TcGe (Pm-3m) by r²SCAN => total spin moment per formula unit 0.00 μB
Al4LaC3N (C2/m) by r²SCAN => total spin moment per formula unit 0.00 μB
Ba2GeP2 (P2_1/c) by HSE06+D3 => total spin moment per formula unit 0.00 μB
BaAlO4B (Pnma) by r²SCAN => total spin moment per formula unit 0.00 μB
Hf5Ge3O16 (P3_1) by HSE => total spin moment per formula unit 0.00 μB
Sc6Si (P6_3/mmc) by r²SCAN => total spin moment per formula unit 4.78 μB
full-Heusler GaZrCo2 (Fm-3m) by r²SCAN => total spin moment per formula unit 0.00 μB
NbKSe2 (R3m) by r2SCAN+rVV10 => total spin moment per formula unit 0.00 μB
Mn2W4B (Fd-3m) by GGA-PBE (remark: another spin order may be lower) => total spin moment per formula unit 2.74 μB
ZnPt2Ni (P4/mmm) by r²SCAN => total spin moment per formula unit 1.22 μB
RhAg (Pm-3m) by TPSS (remark: another spin order may be lower) => total spin moment per formula unit 1.12 μB
Ni3NCl2I (Pm) by AM05 => total spin moment per formula unit 0.40 μB
TaNdNaKO5 (P4/nmm) by HSE (remark: 4f moments left out) => total spin moment per formula unit 0.00 μB
Co2Si (Pnma) by GGA-PBEsol => total spin moment per formula unit 0.42 μB
Au3Lu2Ca (P-3m1) by r²SCAN => total spin moment per formula unit 0.00 μB
VNb7Ti2 (P4mm) by GGA-PBE => total spin moment per formula unit 0.00 μB
CdMnS2 (C2/m) by GGA-PBE => total spin moment per formula unit 0.00 μB
Mg2TeS (I-42d) by r2SCAN+rVV10 => total spin moment per formula unit 0.00 μB
Ni6Sc12Te (Im-3) by r²SCAN => total spin moment per formula unit 0.00 μB
MnBe12 (I4/mmm) by GGA-PBE => total spin moment per formula unit 1.35 μB
WNb5 (Cmmm) by r²SCAN => total spin moment per formula unit 0.00 μB
CaZnOS (P63mc) by r2SCAN+rVV10 => total spin moment per formula unit 0.00 μB
NaFeTi3O8 (Cm) by PBE+U => total spin moment per formula unit 0.00 μB
joséite-A (Bi4TeS2) by r2SCAN+D4 => total spin moment per formula unit 0.00 μB
Ag2Pd7 (P-31m) by r²SCAN (remark: the magnetic order is undecided) => total spin moment per formula unit 1.76 μB
SnBaSi3O9 (P-6c2) by r²SCAN => total spin moment per formula unit 0.00 μB
HgAs2O6 (P-31m) by r²SCAN => total spin moment per formula unit 0.00 μB
Tl3AuBa (I4mm) by GGA-PBEsol => total spin moment per formula unit 0.00 μB
VCoBa3O7 (Aea2) by r²SCAN => total spin moment per formula unit 0.00 μB
Ti2BaO4 (Immm) by r2SCAN+U => total spin moment per formula unit 0.00 μB
CrHf2N (R-3m) by GGA-PBEsol (remark: another spin order may be lower) => total spin moment per formula unit 1.39 μB
L12 Ru3Nb by r²SCAN => total spin moment per formula unit 0.00 μB